According to r2SCAN shifted to the HSE06 gap, orthorhombic CrO4Pd in #63 has a n (E ∥ a, λ = 589 nm) of 3.50, an index of refraction for b-polarized light (589 nm) of 3.82 and a nc(589 nm) of 4.50.